## ZnHfN2 (P3m1)
an optimally tuned hybrid (PBE-based) results
optimally tuned α<sub>SR</sub>: 19.3 %
spatial spread of the Wannier orbital on which the hybrid functional is tuned: 1.77 Å²